First-principles data

Task: estimate the r2SCAN+rVV10 with HSE06 band edges result for Sb on Ga's site in Ga4AlSb5 [R3m] (site 3a at 0 0 0) (remark: further charges may be stable).
Answer: transition level above valence band (+2/+1) 0.22 eV, transition level below conduction band (+2/+1) 0.74 eV, transition level above valence band (+1/0) 0.82 eV and transition level below conduction band (+1/0) 0.14 eV

Q: What does LDA give for Ga2CS [I-42d, tetragonal]?
A: The electron effective mass is 0.36 electron masses.

Q: What does r2SCAN give for ZrCu2Zn9 [P6/mmm]?
A: The reflectance (450 nm) is 65 %, the reflectance (550 nm) is 69 %, the reflectance (633 nm) is 64 % and the reflectance (650 nm) is 63 %.

Task: estimate the r2SCAN+U result for cubic manganese hexafluorozirconate.
Answer: mean Bader charge (Mn) 1.71 e, mean Bader charge (Zr) 2.91 e and mean Bader charge (F) -0.77 e

Q: What does r2SCAN+U+rVV10 give for MnSnVO6 [Pbcn, orthorhombic]?
A: The largest atomic moment is 2.56 μB, the magnetisation is 0.51 T and the lead of parallel spins over the best other order is 3 meV per magnetic atom.

Q: What does r2SCAN give for Sc6NiZn5 [Cmmm]?
A: The plasma frequency is 3.86 eV, the rms Fermi velocity is 3.98 ×10⁵ m/s, the resistivity times mean free path is 13.7 ×10⁻¹⁶ Ω m², the lowest plasma frequency is 3.09 eV, the highest plasma frequency is 4.51 eV and the resistivity times mean free path along best axis is 10.1 ×10⁻¹⁶ Ω m².

Q: What does HSE06 give for GdLuCu2O2S2 [P4mm, tetragonal]?
A: The computed least direct gap is 2.56 eV.

Q: What does r2SCAN with HSE06's shift give for amorphous Ge18As11Te53Se18 (remark: a learned potential made the glass)?
A: The refractive index at 1550 nm is 3.713.

Task: estimate the HSE06 result for the (210) B1 rubidium fluoride surface (RbF-terminated, with RbF beneath, from the bulk band edges).
Answer: surface electron affinity -0.37 eV

Q: What does r2SCAN+rVV10 give for cubic TiN(100)/orthorhombic RuAs2(101)?
A: The shortest distance across is 2.05 Å and the interface dipole is -1.55 eV.

Task: estimate the r2SCAN result for YPt5Al [P4/mmm, tetragonal].
Answer: bulk modulus 183 GPa

Task: estimate the r2SCAN+rVV10 result for Cs2AgAuTe2 [P-6m2, hexagonal].
Answer: volume 36.1 Å³ per atom